| formula | space group | functional | L* (CIELAB colour) | a* | b* | colour coordinate C* (CIELAB) |
|---|---|---|---|---|---|---|
| Ba1 Bi1 Ga1 | P63mc | r2SCAN+rVV10 | 74 | 2 | -2 | 2 |